r²SCAN with HSE06 band edges predicts that an O interstitial in rhombohedral Ga₃O₃(PO₄) in R3m has a transition level above valence band (-1/-2) of 3.02 eV and a transition level below conduction band (-1/-2) of 2.41 eV.
HSE06 hybrid DFT predicts that a La interstitial in orthorhombic LaRhO₃ has a transition level above valence band (+3/+2) of 1.60 eV and a transition level below conduction band (+3/+2) of 0.54 eV.
HSE06 hybrid DFT gives a vacant O site in hexagonal BaAl(BO₃)F₂ in P6̄2c (remark: further charges may be stable) a transition level above valence band (+2/0) of 3.95 eV, a transition level below conduction band (+2/0) of 4.35 eV, a transition level above valence band (0/-1) of 7.57 eV, a transition level below conduction band (0/-1) of 0.73 eV, a transition level above valence band (-1/-2) of 7.71 eV and a transition level below conduction band (-1/-2) of 0.59 eV.
HSE06 hybrid DFT predicts that a vacant P site in monoclinic Sr₂P₂S₆ in P2₁/c has a transition level above valence band (+1/-1) of 2.23 eV and a transition level below conduction band (+1/-1) of 2.04 eV.
r²SCAN with HSE06 band edges gives an In dopant on a Cd site in tetragonal ordered Mg₀.₇₅Cd₀.₁₂₅Zn₀.₁₂₅O in P4/mmm (remark: further charges may be stable) a transition level above valence band (+1/0) of 2.94 eV and a transition level below conduction band (+1/0) of 0.02 eV.
HSE06 hybrid DFT predicts that a vacant Cd site in tetragonal ordered Cd₀.₅Zn₀.₅S in P4̄m2 (remark: further charges may be stable) has a transition level above valence band (+2/0) of 0.69 eV, a transition level below conduction band (+2/0) of 1.85 eV, a transition level above valence band (0/-2) of 1.08 eV and a transition level below conduction band (0/-2) of 1.46 eV.
HSE06 hybrid DFT gives a vacant Sn site in cubic BaSnO₃ in Pm3̄m a transition level above valence band (+4/+3) of 0.31 eV, a transition level below conduction band (+4/+3) of 2.20 eV, a transition level above valence band (+1/-1) of 1.40 eV, a transition level below conduction band (+1/-1) of 1.11 eV, a transition level above valence band (-1/-4) of 1.55 eV and a transition level below conduction band (-1/-4) of 0.96 eV.
HSE06 hybrid DFT gives Pr on K's site in KBOF2 in P21/c (site 4e at 0.35 0.72 0.85) (remark: further charges may be stable; 4f levels left out) a transition level above valence band (+2/+1) of 5.34 eV, a transition level below conduction band (+2/+1) of 2.77 eV, a transition level above valence band (+1/0) of 7.03 eV and a transition level below conduction band (+1/0) of 1.08 eV.
r²SCAN with HSE06 band edges gives a F dopant on an O site in orthorhombic zinc platinum oxide ZnPt₃O₆ in Cmmm (site 4j at 0 0.15 0.5) (remark: further charges may be stable) a transition level above valence band (+1/0) of 0.57 eV and a transition level below conduction band (+1/0) of 0.66 eV.
r²SCAN+rVV10 with HSE06 band edges predicts that a vacant B site in orthorhombic Bi₃B₅O₁₂ in Pnma (site 8d at 0.13 0.6 0.23) has a transition level above valence band (+1/0) of 0.93 eV, a transition level below conduction band (+1/0) of 3.77 eV, a transition level above valence band (0/-1) of 1.21 eV, a transition level below conduction band (0/-1) of 3.49 eV, a transition level above valence band (-1/-3) of 1.49 eV and a transition level below conduction band (-1/-3) of 3.21 eV.
DD-RSH-CAM gives H at an interstitial site in tetragonal Sr₄As₂O in I4/mmm a transition level above valence band (+1/-1) of 1.12 eV and a transition level below conduction band (+1/-1) of 0.95 eV.
r²SCAN with HSE06 band edges gives a Co dopant on a Si site in 8H-SiC (site 2b at 1/3 2/3 0.12) a transition level above valence band (+1/0) of 1.35 eV, a transition level below conduction band (+1/0) of 1.30 eV, a transition level above valence band (0/-1) of 1.79 eV, a transition level below conduction band (0/-1) of 0.87 eV, a transition level above valence band (-1/-2) of 2.27 eV and a transition level below conduction band (-1/-2) of 0.39 eV.
r²SCAN with HSE06 band edges gives a vacant P site in tetragonal ordered Ga₀.₇₅Al₀.₂₅P in I4̄2m (remark: further charges may be stable) a transition level above valence band (-1/-2) of 2.17 eV, a transition level below conduction band (-1/-2) of 0.11 eV, a transition level above valence band (-2/-3) of 2.21 eV and a transition level below conduction band (-2/-3) of 0.07 eV.
HSE06 hybrid DFT gives a P dopant on a S site in monoclinic potassium tantalum sulfide KTaS₅ in P2₁/c (site 4e at 0.45 0.08 0.05) a transition level above valence band (+1/0) of 0.69 eV, a transition level below conduction band (+1/0) of 1.74 eV, a transition level above valence band (0/-1) of 1.03 eV and a transition level below conduction band (0/-1) of 1.39 eV.
HSE06 hybrid DFT predicts that a Li dopant on a Ca site in orthorhombic calcium fluoride CaF₂ in Pnma has a transition level above valence band (+1/0) of 0.44 eV, a transition level below conduction band (+1/0) of 9.58 eV, a transition level above valence band (0/-1) of 1.16 eV and a transition level below conduction band (0/-1) of 8.86 eV.
r²SCAN+rVV10 with HSE06 band edges gives a F dopant on a Se site in monoclinic barium selenide BaSe₂ in C2/c a transition level above valence band (0/-1) of 0.57 eV and a transition level below conduction band (0/-1) of 1.07 eV.